Calculated properties

When AlAsS3Se [P1] is calculated with SevenNet-l3i5 (machine-learned potential), the lowest optical phonon at the zone centre (negative if imaginary) is 59.87 cm⁻¹.

We ran r2SCAN meta-GGA on ordered Hf1.5Zr0.5Al [Fmm2] and found that its plasma frequency is 3.58 eV, its rms Fermi velocity is 3.38 ×10⁵ m/s, its resistivity times mean free path is 14.0 ×10⁻¹⁶ Ω m², its lowest plasma frequency is 2.92 eV, its highest plasma frequency is 4.49 eV and its resistivity times mean free path along best axis is 9.67 ×10⁻¹⁶ Ω m².